Calculated properties

Formula	Symmetry	System	Functional	Remark	Result
Gd2S3-type yttrium oxide	-	native Y interstitial	r2SCAN with HSE06 band edges	further charges may be stable	unpaired electrons (charge +3) 0.00; unpaired electrons (charge +2) 1
SnMgAg₂S₄	P4̄2m, #111	N dopant on a S site	r2SCAN with HSE06 band edges	-	unpaired electrons (charge 0) 1; unpaired electrons (charge -1) 0.00
magnesium scandium sulfide thiospinel	-	native Sc interstitial	r2SCAN with HSE06 band edges	further charges may be stable	unpaired electrons (charge +3) 0.00; unpaired electrons (charge +2) 1; unpaired electrons (charge +1) 0.00; unpaired electrons (charge 0) 1
In₂Ba₃P₄	C2/c, #15	In-on-P antisite, site 8f at 0.12 0.33 0.03	r2SCAN+rVV10 with HSE06 band edges	further charges may be stable	unpaired electrons (charge +4) 0.00; unpaired electrons (charge -1) 1; unpaired electrons (charge -2) 0.00
BaZrF₆ (barium hexafluorozirconate)	Cmme, #67	La dopant on a Ba site	r2SCAN with HSE06 band edges	further charges may be stable	unpaired electrons (charge +1) 0.00; unpaired electrons (charge 0) 1
CuBSe2	Pna21	Cr on Cu's site	r2SCAN with HSE06 band edges	further charges may be stable	unpaired electrons (charge +1) 4; unpaired electrons (charge 0) 5
WZnO₃F₂	Cmcm, #63	W-on-Zn antisite	r2SCAN with HSE06 band edges	further charges may be stable	unpaired electrons (charge +4) 0.00; unpaired electrons (charge +3) 1; unpaired electrons (charge +2) 2; unpaired electrons (charge +1) 3
CuC₂N₃ (copper(I) dicyanamide)	Cmcm, #63	Li dopant on a Cu site	r2SCAN+rVV10 with HSE06 band edges	Its formation energy is below zero at every Fermi level, so either the crystal takes up this defect in bulk, or a competing phase that would limit it isn't listed	unpaired electrons (charge +1) 1; unpaired electrons (charge 0) 0.00
Mg₃Ba₂F₁₀	C2/m, #12	O dopant on a F site, site 4i at 0.37 0 0.26	r2SCAN with HSE06 band edges	-	unpaired electrons (charge +1) 2; unpaired electrons (charge 0) 1; unpaired electrons (charge -1) 0.00
PdP2	C2/c	P vacancy	r2SCAN with HSE06 band edges	further charges may be stable	unpaired electrons (charge 0) 1; unpaired electrons (charge -1) 0.00
alpha-beryllium oxide	-	vanadium dopant on a Be site	r2SCAN with HSE06 band edges	-	unpaired electrons (charge +3) 0.00; unpaired electrons (charge +2) 1; unpaired electrons (charge +1) 2; unpaired electrons (charge 0) 3; unpaired electrons (charge -1) 4; unpaired electrons (charge -2) 5
Sn₃CdCs₂Se₈	P2₁2₁2₁, #19	Se monovacancy, site 4a at 0.03 0.87 0.46	r2SCAN+rVV10 with HSE06 band edges	further charges may be stable	unpaired electrons (charge +2) 0.00; unpaired electrons (charge +1) 1; unpaired electrons (charge 0) 0.00
beta-platinum dioxide	-	Cu interstitial	r2SCAN with HSE06 band edges	-	unpaired electrons (charge +2) 1; unpaired electrons (charge +1) 0.00; unpaired electrons (charge 0) 1
SrSnO₃ (strontium stannate)	Cmcm, #63	native O interstitial	r2SCAN with HSE06 band edges	further charges may be stable	unpaired electrons (charge +1) 1; unpaired electrons (charge 0) 0.00; unpaired electrons (charge -2) 0.00
In₂SrP₂	P6₃/mmc, #194	P monovacancy	r2SCAN+rVV10 with HSE06 band edges	-	unpaired electrons (charge +1) 0.00; unpaired electrons (charge 0) 1; unpaired electrons (charge -1) 0.00; unpaired electrons (charge -2) 1
C2H5NaO6P2Zn	P21/c	S on O's site, site 4e at 0.43 0.08 0.14	r2SCAN+rVV10 with HSE06 band edges	-	unpaired electrons (charge +1) 1; unpaired electrons (charge 0) 0.00
Zr₃HfO₈	P1, #1	Mn dopant on a Hf site	r2SCAN with HSE06 band edges	-	unpaired electrons (charge +3) 0.00; unpaired electrons (charge +2) 1; unpaired electrons (charge +1) 2; unpaired electrons (charge 0) 3; unpaired electrons (charge -1) 4; unpaired electrons (charge -2) 5
TiAl₄O₈	C2/m, #12	Ga dopant on a Ti site	r2SCAN with HSE06 band edges	further charges may be stable	unpaired electrons (charge 0) 1; unpaired electrons (charge -1) 0.00
Al₇BN₈	Cm, #8	C dopant on a N site, site 2a at 0.42 0 0.67	r2SCAN with HSE06 band edges	further charges may be stable	unpaired electrons (charge +3) 0.00; unpaired electrons (charge +2) 1; unpaired electrons (charge 0) 1; unpaired electrons (charge -1) 0.00
αII-vanadyl phosphate	-	O monovacancy, site 2c at 0.25 0.25 0.75	r2SCAN+rVV10 with HSE06 band edges	further charges may be stable	unpaired electrons (charge +2) 0.00; unpaired electrons (charge +1) 1
petedunnite (ZnCaSi₂O₆)	-	Zn-on-Ca antisite	r2SCAN with HSE06 band edges	-	unpaired electrons (charge 0) 0.00; unpaired electrons (charge -1) 1; unpaired electrons (charge -2) 0.00
SiP₂O₇ (silicon pyrophosphate)	P6₃/m, #176	Si monovacancy	r2SCAN with HSE06 band edges	-	unpaired electrons (charge +2) 2; unpaired electrons (charge +1) 1; unpaired electrons (charge 0) 0.00; unpaired electrons (charge -1) 1; unpaired electrons (charge -2) 0.00; unpaired electrons (charge -3) 1
Ca₃SeS₂	P3̄m1, #164	N dopant on a S site	r2SCAN with HSE06 band edges	-	unpaired electrons (charge +2) 1; unpaired electrons (charge +1) 0.00; unpaired electrons (charge 0) 1; unpaired electrons (charge -1) 0.00
beta-mercury sulfide	F4̄3m, #216	S-on-Hg antisite	r2SCAN+rVV10 with HSE06 band edges	further charges may be stable	unpaired electrons (charge +2) 0.00; unpaired electrons (charge +1) 1; unpaired electrons (charge 0) 0.00
LuTlTe₂	R3̄m, #166	native Te interstitial	r2SCAN+rVV10 with HSE06 band edges	-	unpaired electrons (charge 0) 0.00; unpaired electrons (charge -1) 1; unpaired electrons (charge -2) 0.00
monoclinic aluminum niobate	-	native Al interstitial	r2SCAN with HSE06 band edges	-	unpaired electrons (charge +3) 0.00; unpaired electrons (charge +2) 1; unpaired electrons (charge +1) 0.00; unpaired electrons (charge 0) 1
MgSrBaSi₂O₇	P2₁, #4	La dopant on a Ba site	r2SCAN with HSE06 band edges	further charges may be stable	unpaired electrons (charge +1) 0.00; unpaired electrons (charge 0) 1
TiSi₂O₆	C2/c, #15	Ti monovacancy	r2SCAN with HSE06 band edges	further charges may be stable	unpaired electrons (charge +1) 1; unpaired electrons (charge -1) 1; unpaired electrons (charge -2) 0.00; unpaired electrons (charge -4) 0.00
Pb₂CuO₉PS	P2₁/m, #11	O monovacancy, site 2e at 0.11 0.25 0.58	r2SCAN with HSE06 band edges	further charges may be stable	unpaired electrons (charge +2) 0.00; unpaired electrons (charge +1) 1
Bi2Al4O9	Pbam	Cl on O's site, site 2d at 0 0.5 0.5	r2SCAN with HSE06 band edges	further charges may be stable	unpaired electrons (charge +1) 0.00; unpaired electrons (charge 0) 1
ZnMgSe₂	Pmc2₁, #26	Mg monovacancy	r2SCAN+rVV10 with HSE06 band edges	-	unpaired electrons (charge +2) 0.00; unpaired electrons (charge -1) 1; unpaired electrons (charge -2) 0.00
C22H8F8	P-1	O on F's site, site 2i at 0.24 0.8 0.23	r2SCAN+rVV10 with HSE06 band edges	-	unpaired electrons (charge 0) 1; unpaired electrons (charge -1) 0.00